{"formula": "FePt2TaO8", "sg": "Immm", "case": "temperature: 300", "xc": "Boltzmann equation in the hybrid HSE06", "mean relative phonon linewidth at 300 K (BTE, HSE06) [%]": 1.13, "coherence fraction κ_C/κ_L at 300 K (HSE06, BTE) [%]": 1.28}